Calculated properties

Compound  Symmetry  Case  Functional  Energy gain of the trapped state over the delocalized state [eV]  Ec − Et [eV]  Structural distortion energy ΔE_dist [eV]  Hopping barrier [eV]
AgC₃O₅N₅  P2₁/c  self-localized electron  r2SCAN  0.36  0.82  0.46  0.09